First-principles data

According to SevenNet-l3i5 (machine-learned potential), IrMgNa2O4 (space group P2/m) has a B0 of 102 GPa.
At the r2SCAN level, Yb3AlO (space group Pm-3m) shows a B0 of 68 GPa.
At the r2SCAN+U level, Cs2MnF6 (space group Fm-3m) shows a B0 of 19 GPa.
At the r2SCAN level, Al2Ba2Ge3 (space group C2/m) shows a B0 of 46 GPa.